DFT results

Task: estimate the PBEsol+DMFT result for MnAsSe (space group P21/c).
Answer: highest long-lived on-site d-electron moment in the paramagnetic (PM) phase 1.015 μ_B, maximum instantaneous local moment of a d shell 2.094 μ_B and m*/m_band 2.116

Q: What does r2SCAN+U give for Rb3Sr2NpO6 (space group C2/m)?
A: The average volume of rubidium atoms by Bader partitioning is 24.7 Å³, the average volume of strontium atoms by Bader partitioning is 17.4 Å³, the average volume of neptunium atoms by Bader partitioning is 15.5 Å³ and the average volume of oxygen atoms by Bader partitioning is 16.6 Å³.

Q: What does r2SCAN meta-GGA give for Hf4CoCu (space group P4/mmm)?
A: The avg. Im ε_inter for λ from 800 to 2500 nm is 37.

Q: What does r2SCAN meta-GGA give for La2Ir4Ge3As (space group P-4m2)?
A: The resistivity–mean free path product along the worst axis is 106 ×10⁻¹⁶ Ω m².